DFT results

Compound & Space group & Functional & Unit cell volume (hexagonal axes) [Å³] & Number of formula units Z \\
\hline
Li2NbSbO6 & R3 & MACE-MPA-0 (machine-learned potential) & 354.2 & 3 \\